Calculated properties

| formula | symmetry | system | method | formation energy per atom [eV/atom] |
|---|---|---|---|---|
| ZnHg3S4 | R3m | - | PET-OMAD-S (machine-learned potential) | -0.32 |
| SSb2Sc2Se3Te2 | #8 | - | HSE06+D3(BJ) | -1.08 |
| Cl6CrTlV | #163 | - | r2SCAN+U+rVV10 | -1.42 |
| Ag2AlTeSe4 | P1 | - | r2SCAN+rVV10 | -0.27 |
| AcPd2F8 | Immm | - | r²SCAN | -2.50 |
| AlPt4Sc3 | #123 | - | r²SCAN | -1.23 |
| GdSc0.25Al0.75O3 | #62 | random mixed crystal | r²SCAN | -3.61 |
| TiTa3C2 | P21/c | no spin | r²SCAN | -0.68 |